{"formula": "monoclinic Ca3Ge2P4", "sg": "No. 14", "xc": "r2SCAN with spin–orbit coupling", "remark": "The undoped crystal's own electrons and holes change the coefficient by 10 μV/K or more up to 10¹⁸ per cm³ at 900 K, and the second set's often at heavier doping and lower temperature too. Those values hang on the gap, and on giving electrons and holes the same relaxation time. r2SCAN usually makes a gap too narrow. HSE06 gives these bands a gap of 1.37 eV", "Seebeck coefficient S (undoped, DOS scattering, 600 K) [μV/K]": 288, "Seebeck coefficient S (undoped, DOS scattering, 900 K) [μV/K]": 130}
{"formula": "rhombohedral InCdSbS", "sg": "No. 160", "case": "electrons as charge carriers", "xc": "r2SCAN with spin–orbit coupling", "remark": "The undoped crystal's own electrons and holes change the coefficient by 10 μV/K or more up to 10¹⁹ per cm³ at 300 K, up to 10¹⁹ at 600 K and up to 10²⁰ at 900 K, and the second set's often at heavier doping and lower temperature too. Those values, of which some even have their sign reversed, hang on the gap, and on giving electrons and holes the same relaxation time. r2SCAN usually makes a gap too narrow. HSE06 gives these bands a gap of 0.04 eV", "max. power factor/τ (Seebeck magnitude ≥ 100 μV/K, T = 300 K) [×10¹⁰ W/(m K² s)]": 2.5}
{"formula": "triclinic Be2B6O11", "sg": "No. 2", "xc": "r2SCAN", "formation energy from the elements [eV per atom]": -2.63}
{"formula": "Sn3Si4Ge2C3", "sg": "Cm", "xc": "HSE03", "computed E_g [eV]": 0.00}
{"formula": "tetragonal intermetallic V3CoNi4", "sg": "No. 139", "xc": "r2SCAN with spin–orbit coupling", "orbital magnetic moment of cobalt with spins along c [μ_B]": 0.056, "Co orbital moment for magnetization along the a axis [μ_B]": 0.056, "Ni orbital moment for magnetization along the a axis [μ_B]": 0.013}
{"formula": "orthorhombic Cr2CoC (chromium cobalt carbide)", "sg": "No. 62", "xc": "r2SCAN", "Cr 3d PDOS at E_F (states/eV/Cr atom)": 0.39, "Co 3d PDOS at E_F (states/eV/Co atom)": 0.60, "C 2p PDOS at E_F (states/eV/C atom)": 0.10}
{"formula": "monoclinic RbCu3S2 (rubidium copper sulfide)", "sg": "No. 12", "xc": "r2SCAN", "conduction-band Fröhlich electron–phonon coupling constant": 0.986, "polaron binding energy for electrons [meV]": 18, "electron polaron effective mass [mₑ]": 0.33, "hole Fröhlich parameter α_h": 2.16, "polaron binding energy E_p (holes) [meV]": 40, "averaged LO-phonon energy E_LO [meV]": 18}
{"formula": "triclinic P4SeO7", "sg": "No. 2", "xc": "PET-OMAD-S+D3(BJ) (machine-learned potential)", "atomic volume [Å³ per atom]": 14.6}